Calculated properties

- Ag4P2S7 (C2/c): r²SCAN unit-cell volume 1114 Å³, number of formula units Z 4
- Sr8Sb4OH2 (I4/mmm): GGA-PBEsol unit-cell volume 842.2 Å³, number of atoms in the cell 30, volume per atom 28.07 Å³
- Cr3Au (Cmmm): HSE (remark: not the ground state; doubtful) unit-cell volume 102.9 Å³, number of formula units Z 2
- Y4CuAg (P4/mmm): r²SCAN unit-cell volume (6 atoms) 157.0 Å³
- Sr2TeO5 (P21/c): r²SCAN unit-cell volume (32 atoms) 478.7 Å³, volume per atom 14.96 Å³
- TiTaRe2 (Pmmm): HSE unit-cell volume (4 atoms) 61.94 Å³
- NiPdCo4S8 (F-43m): GGA-PBEsol unit-cell volume 808.6 Å³, number of formula units Z 4, volume per atom 14.44 Å³
- ordered Zr0.25Ti0.75N (Pmmm): GFN1-xTB (tight binding) unit-cell volume (8 atoms) 75.46 Å³
- Si3Ge3N8 (R-3m): GGA-PBE unit-cell volume (hexagonal axes) 390.6 Å³, number of formula units Z 3, volume per atom 9.300 Å³
- HfIrAl (F-43m): DFT-LDA unit-cell volume 224.4 Å³, number of formula units Z 4
- cubic perovskite caesium magnesium fluoride: DFT-LDA unit-cell volume (Z = 1) 69.08 Å³
- Ni2ZnGe (Fm-3m): r²SCAN unit-cell volume (Z = 4) 188.7 Å³, volume per atom 11.80 Å³
- ScNiPdAu (I-4m2): r²SCAN unit-cell volume (Z = 2) 123.2 Å³, volume per atom 15.40 Å³
- Tl3AlGa2S3Se3 (Cm): DFT-LDA unit-cell volume (24 atoms) 591.7 Å³
- YC7I2 (C2/m): r²SCAN unit-cell volume (40 atoms) 711.6 Å³
- RbPb2PuCl8 (P-1): r2SCAN+U unit-cell volume (Z = 1) 403.7 Å³
- ordered Ge0.75Sn0.25 (Fm-3m): GGA-PBEsol unit-cell volume 323.8 Å³, number of atoms in the cell 16
- CuAg3V4O12 (Immm): r²SCAN unit-cell volume (Z = 2) 404.1 Å³
- CsBa2Sr(CN2)(N3)F4 (Cmme): r2SCAN+rVV10 unit-cell volume 1007 Å³, number of formula units Z 4, volume per atom 17.98 Å³
- Zr2Al3 (Cmcm): r2SCAN+rVV10 unit-cell volume 371.1 Å³, number of atoms in the cell 20
- ordered Hf0.5Zr0.5O2 (P21/m): SevenNet-l3i5+D3(BJ) (machine-learned potential) unit-cell volume 135.2 Å³, number of atoms in the cell 12
- Ni2Cu3Zn (P4mm): r²SCAN unit-cell volume (Z = 1) 68.22 Å³
- MgNi2Al (Fm-3m): PET-OMAD-S (machine-learned potential) unit-cell volume 200.7 Å³, number of atoms in the cell 16
- Bi7O5F11 (C2): vdW-DF2 unit-cell volume 743.8 Å³, number of atoms in the cell 46